Computed values

InSnNb₂S₄ (Pmm2, No. 25); r2SCAN+rVV10; unit cell volume 165.0 Å³; number of atoms in the cell 8; volume per atom 20.63 Å³
MgHg₂S₃ (Cc, No. 9); PBEsol; conventional cell volume (Z = 4) 586.2 Å³
ZnSiO3 (Cm); PBE; cell volume (20 atoms) 220.5 Å³
GeO (P4/nmm, No. 129); r2SCAN+rVV10; conventional cell volume (4 atoms) 54.56 Å³; volume per atom 13.64 Å³
Ti3GeO8 (P2/m); HSEsol; volume of the conventional unit cell (12 atoms) 118.2 Å³; volume per atom 9.850 Å³
Fr₂Na₃Br₅ (C2/m, No. 12); r2SCAN+rVV10; cell volume 701.5 Å³; number of formula units Z 2
CsK₃V₄N₈ (P4̄m2, No. 115); WC; conventional cell volume 280.0 Å³; number of formula units Z 1
CuInSb (Fmmm, No. 69); r²SCAN; cell volume (Z = 8) 501.1 Å³
Sc₄AlInN₆ (C2/m, No. 12); MACE-MPA-0 (machine-learned potential); unit-cell volume (24 atoms) 267.7 Å³
Sr₂Pd₂Ag (Immm, No. 71); HSE06; cell volume 249.6 Å³; number of formula units Z 2; volume per atom 24.96 Å³
CuAlSi₂P₄ (I4̄, No. 82); HSE06; cell volume 296.2 Å³; number of atoms in the cell 16
LiTiIrSi (F4̄3m, No. 216); LDA; cell volume V (16 atoms) 203.4 Å³
PuSnBr₆ (C2/m, No. 12); r2SCAN+rVV10; volume of the conventional unit cell (16 atoms) 550.7 Å³
Sc₂RuPd (Pmma, No. 51); r²SCAN; cell volume V 135.7 Å³; number of formula units Z 2
Hf₂Nb₂C₃N (Pmmm, No. 47); BEEF-vdW; volume of the conventional unit cell (Z = 1) 94.26 Å³
In₂NiF₄ (I4/mmm, No. 139); PBEsol (remark: not the ground state); volume of the conventional unit cell (14 atoms) 221.2 Å³
tetragonal LaBiOS₂; r2SCAN+D4; unit-cell volume (10 atoms) 228.0 Å³
AgTeF₆ (Fm3̄m, No. 225); PET-MAD-S 1.6 (machine-learned potential); unit cell volume (Z = 4) 644.4 Å³
La2InSi (P4/mmm); r²SCAN; cell volume 111.8 Å³; number of atoms in the cell 4
LiAl(PO₄)(OH) (P1̄, No. 2); PBEsol; unit-cell volume (Z = 2) 161.3 Å³
InN (P6̄m2, No. 187); PBEsol; volume of the unit cell 26.08 Å³; number of atoms in the cell 2
UMn4Al8 (I4/mmm); r²SCAN; volume of the conventional unit cell (26 atoms) 405.1 Å³
AuCuSn₂ (P3m1, No. 156); PET-OMat-S (machine-learned potential); volume of the conventional unit cell 259.2 Å³; number of formula units Z 3
ScCl (R-3m); vdW-DF-C09; unit cell volume (hexagonal axes, Z = 6) 269.1 Å³
HfZr₂N (Immm, No. 71); r²SCAN; unit cell volume 145.0 Å³; number of formula units Z 2
In2GaAlP4 (P3m1); PBEsol+SOC; conventional cell volume 182.0 Å³; number of formula units Z 1
In₅AlAs₆ (P3m1, No. 156); PBE; volume of the unit cell 342.6 Å³; number of atoms in the cell 12; volume per atom 28.55 Å³
Cs₂PoSe₂ (Immm, No. 71); r²SCAN; cell volume (Z = 2) 388.8 Å³
Ti₃GeO (Pm3̄m, No. 221); TM (remark: doubtful); conventional cell volume (5 atoms) 68.38 Å³; volume per atom 13.68 Å³
D0a MoNi₃; EAM (force field) (remark: doubtful: it relaxed to a cell whose proportions differ from the given one's by over 8%); volume of the conventional unit cell (8 atoms) 95.69 Å³; volume per atom 11.96 Å³
Cs3FeO4 (Fmm2); r2SCAN+U; cell volume (32 atoms) 733.1 Å³
Ag₂Au (C2/m, No. 12); r²SCAN; volume of the unit cell (12 atoms) 208.7 Å³